First-principles data

According to PBEsol+U, EuHO (R$\bar{3}$m) (remark: another spin order may be lower) has a magnetic moment per formula unit of 6.0 μB.
According to PBEsol, Cr2In4Se7S (Cm) (remark: another spin order may be lower) has a total spin moment per formula unit of 6.56 μB.
According to r2SCAN, GeMn$_{2}$Sn (Imm2) has a net magnetic moment of 0.00 μB/formula unit.
At the r2SCAN level, Ba$_{4}$HNb$_{9}$O$_{16}$ (Cmmm) shows a magnetic moment per formula unit of 0.00 μB.